Within PET-MAD-S 1.6 (machine-learned potential), Zr5Sn4 [P6_3/mcm] is found to have an E_f of -0.66 eV per atom. Tl2Zn3RhF12 [C2/m] was studied in DFT (r2SCAN), where its E_f equals -2.21 eV per atom. IrRuNiSi3 [Pm] was studied in DFT (r2SCAN), where its E_f equals -0.49 eV per atom. Within optB88-vdW, Tl2MnCl5Br [I4mm] (remark: doubtful: it includes the strain energy of another functional's geometry) is found to have an E_f of -1.18 eV per atom. LuB2C2 [P4/mbm] was studied in DFT (r2SCAN), where its E_f equals -0.48 eV per atom. BaSr2CaS4 [P2/m] was studied in SG4 (remark: doubtful: it includes the strain energy of another functional's geometry), where its E_f equals -2.04 eV per atom. Within WC, AlAgZn [P-6m2] is found to have an E_f of 0.10 eV per atom. Within RPA@r2SCAN, BaPdAs [P-6m2] is found to have an E_f of -1.02 eV per atom. Within r2SCAN+rVV10, Cs2ZnSnTe4 [I-42m] is found to have an E_f of -0.80 eV per atom. Within PET-OMat-S (machine-learned potential), V3Ru2 [P4/mmm] is found to have an E_f of -0.26 eV per atom. Within r2SCAN+U, Sr2MnWO6 [P2_1/c] is found to have an E_f of -2.79 eV per atom. Within DFT-PBEsol, RbPrS2 [R-3m] is found to have an E_f of -1.81 eV per atom. Within DFT (r2SCAN), Ti5ZnGa4 [P4/mmm] is found to have an E_f of -0.47 eV per atom. BiMnO4 [Cmcm] was studied in r2SCAN+U, where its E_f equals -1.36 eV per atom. Within r2SCAN+U+rVV10, Fr2VBr6 [I4/mmm] is found to have an E_f of -1.42 eV per atom. Sc2AlN3 [P2_1/m] was studied in MS0 (remark: doubtful: it includes the strain energy of another functional's geometry), where its E_f equals -1.74 eV per atom. LaZrPd6 [P4/mmm] was studied in DFT (r2SCAN), where its E_f equals -0.83 eV per atom. Ag2GeSiS4 [Fmm2] was studied in rMS-RPBEl, where its E_f equals -0.22 eV per atom. TaVN2 [P-6m2] was studied in DFT (r2SCAN), where its E_f equals -1.29 eV per atom. Within DFT (r2SCAN), MgCd3STe3 [Pm] is found to have an E_f of -0.74 eV per atom. Within TM, MnFeNiGa [F-43m] (remark: doubtful: it includes the strain energy of another functional's geometry) is found to have an E_f of -0.25 eV per atom. Within DFT (r2SCAN), YNi2Mg3 [P6/mmm] is found to have an E_f of -0.09 eV per atom. Within LAK, Heusler Ru2HfSn is found to have an E_f of -0.68 eV per atom. Zr8Cu3Zn [P4/mmm] was studied in DFT (r2SCAN), where its E_f equals -0.14 eV per atom.